DFT results

YHfF7 (P21); DFT (r2SCAN); calculated density 4.81 g/cm^3; signed distance to the hull of all other phases (positive above) 14 meV atom⁻¹; cohesive energy 6.09 eV atom⁻¹